Q: What does r2SCAN shifted to the HSE06 gap give for double antiperovskite Na6OSI2?
A: The direct absorption edge (α = 10 μm⁻¹) is 4.64 eV, the absorption coefficient at 589 nm from direct transitions is 0.00 per μm and the limiting efficiency of a 0.5-micrometre-thick solar cell based on the direct absorption spectrum is 1.3 %.

Task: estimate the r²SCAN result for Hf2NiP2 (space group P63/mmc, #194).
Answer: real relative permittivity (n² − k²) at 633 nm 4.3 and imaginary dielectric function ε_2(633 nm) 20